Task: estimate the DFT-r2SCAN result for monoclinic Ti8ON3 (C2/m).
Answer: reflectance (450 nm) 46 %, reflectance (550 nm) 50 %, reflectance (633 nm) 51 % and reflectance (650 nm) 50 %

Task: estimate the DFT-r2SCAN result for tetragonal Cu12GaAl3 (P4/mmm).
Answer: states at the Fermi level per eV per atom of its element (Cu 3d) 0.096, states at the Fermi level per eV per atom of its element (Ga 4s) 0.071, states at the Fermi level per eV per atom of its element (Ga 4p) 0.50 and states at the Fermi level per eV per atom of its element (Al 3p) 0.48

Q: What does r²SCAN+rVV10 give for tetragonal YbCrSb (P4/nmm)?
A: The volume is 23 Å³ per atom.

Q: What does DFT-r2SCAN give for an AuCo gate electrode on a-SiO2 (remark: a learned potential made the glass)?
A: The effective work function is 4.801 eV, the work function of the parted electrode is 4.938 eV and the unrelaxed work of separation is 0.181 J/m².

Q: What does DFT-HSE06 give for trigonal NaTcF6 (P312)?
A: The computed least direct gap is 2.12 eV.

Q: What does r²SCAN+rVV10 with HSE06 band edges give for R-3m CdCl2(0001) on Ibam Ba2ZnSb2(110)?
A: The valence offset (film less substrate) is -4.46 eV and the conduction offset (film less substrate) is -0.21 eV.

Q: What does r²SCAN with HSE06 band edges give for a N dopant on an O site in alpha-monocalcium silicate (C2/c) (8f site at (0.11, 0.33, 0.12), most favorable growth conditions for the defect) (remark: further charges may be stable)?
A: The formation energy with Fermi level in mid gap is 1.42 eV.

Q: What does band alignment (HSE06, as a correction to r²SCAN+rVV10) give for the (112) surface plane of tetragonal lithium gallium ditelluride (LiGaTe2) (P-4m2) (remark: about 1.6 eV less on a face of like energy)?
A: The margin for making oxygen at pH 7 by HSE06 is 0.52 eV.